Calculated properties

According to r2SCAN, Li4OsTaO7 [P1, no. 1] has a conventional cell volume of 128.7 Å³ and a number of atoms in the cell of 13.
According to r2SCAN+U, CmV(PO4)2 [C2, no. 5] has a conventional cell volume (24 atoms) of 292.8 Å³.
At the HSE06 level, Ba3SrO4 [Amm2, no. 38] (remark: doubtful: two programs disagree under PBEsol) shows a conventional cell volume (16 atoms) of 415.6 Å³.
According to r2SCAN+rVV10, Ti6CoCu5 [Cmm2, no. 35] has a conventional cell volume of 331.1 Å³, a number of formula units Z of 2 and a volume per atom of 13.80 Å³.
According to vdW-DF3-opt1, Zn2NH [R-3m, no. 166] has a conventional cell volume (hexagonal axes) of 118.9 Å³, a number of atoms in the cell of 12 and a volume per atom of 9.908 Å³.
At the r2SCAN+rVV10 level, C22H32Na2O16 [P-1, no. 2] shows a conventional cell volume (Z = 1) of 655.2 Å³.
At the r2SCAN level, TaNiRh2 [P4/mmm, no. 123] shows a conventional cell volume of 54.88 Å³ and a number of atoms in the cell of 4.
At the HSE06 level, delafossite LaCuO2 [R-3m, no. 166] shows a conventional cell volume (hexagonal axes, Z = 3) of 217.0 Å³.
At the r2SCAN level, Sr2Pd3SnAs4 [P-4m2, no. 115] shows a conventional cell volume (Z = 1) of 215.2 Å³ and a volume per atom of 21.52 Å³.
According to PET-OMat-S+D3(BJ) (machine-learned potential), alpha-Bi2SeO5 has a conventional cell volume (64 atoms) of 1028 Å³.
According to PBEsol, Be4SO3 [Cm, no. 8] has a conventional cell volume of 137.8 Å³ and a number of atoms in the cell of 16.
At the optB88-vdW level, HfSeS4 [P-1, no. 2] shows a conventional cell volume (Z = 1) of 132.8 Å³.
According to HSE06, Ca4PbGeO8 [Cmmm, no. 65] has a conventional cell volume (Z = 2) of 370.5 Å³ and a volume per atom of 13.23 Å³.
According to r2SCAN+SOC, SrZn2Sn2 [P21/m] has a conventional cell volume (Z = 2) of 242.3 Å³ and a volume per atom of 24.23 Å³.
According to MACE-MPA-0 (machine-learned potential), PdS [P63/mmc, no. 194] has a conventional cell volume of 66.77 Å³, a number of formula units Z of 2 and a volume per atom of 16.69 Å³.
According to r2SCAN+rVV10, Li(XeF2)3(AsF6) [P21, no. 4] has a conventional cell volume of 587.9 Å³ and a number of formula units Z of 2.
According to HSE06+D3, H8TiAs2F6 [P-3m1, no. 164] has a conventional cell volume (Z = 1) of 196.5 Å³ and a volume per atom of 11.56 Å³.
At the BLYP level, HfSiC2 [Pmc21, no. 26] shows a conventional cell volume (Z = 2) of 107.9 Å³.
At the PBE level, Cs2RbPb3I9 [P-3m1, no. 164] shows a conventional cell volume of 780.4 Å³ and a number of atoms in the cell of 15.
At the r2SCAN level, Mn6ZnGaN2 [Fm-3m, no. 225] shows a conventional cell volume (40 atoms) of 486.8 Å³.
According to r2SCAN+rVV10, HfGeSe3 [Pnma] has a conventional cell volume (Z = 4) of 519.8 Å³ and a volume per atom of 25.99 Å³.
According to PBEsol, Sn2Cr3S8 [C2/m, no. 12] has a conventional cell volume (26 atoms) of 516.5 Å³.
At the r2SCAN level, TaNbW6 [Imm2, no. 44] shows a conventional cell volume of 261.1 Å³, a number of formula units Z of 2 and a volume per atom of 16.32 Å³.
At the SevenNet-0 (machine-learned potential) level, Y3Bi2S [P-3m1, no. 164] shows a conventional cell volume of 166.9 Å³, a number of formula units Z of 1 and a volume per atom of 27.81 Å³.
At the PBE level, NaLiH2 [P4/mmm, no. 123] shows a conventional cell volume (4 atoms) of 45.57 Å³.
According to SevenNet-l3i5 (machine-learned potential), Mg7NiO8 [P4/mmm, no. 123] has a conventional cell volume (Z = 1) of 153.5 Å³ and a volume per atom of 9.591 Å³.
According to r2SCAN, AuGaZrO4 [P-1, no. 2] has a conventional cell volume (56 atoms) of 712.9 Å³ and a volume per atom of 12.73 Å³.
According to vdW-DF3-opt2, BeHgS2 [P-4m2, no. 115] has a conventional cell volume of 77.69 Å³ and a number of atoms in the cell of 4.
According to PBEsol, VNb2Mn3 [I4/mmm] has a conventional cell volume of 313.6 Å³, a number of atoms in the cell of 24 and a volume per atom of 13.07 Å³.
At the PBE+D3(BJ) level, ZnSiN2 [P-6m2, no. 187] shows a conventional cell volume of 46.02 Å³ and a number of formula units Z of 1.
According to r2SCAN, Hf2MnIr [P4/mmm, no. 123] has a conventional cell volume of 65.52 Å³ and a number of formula units Z of 1.
According to MACE-MPA-0 (machine-learned potential), Zr2C [P-3m1, no. 164] has a conventional cell volume of 51.83 Å³, a number of atoms in the cell of 3 and a volume per atom of 17.28 Å³.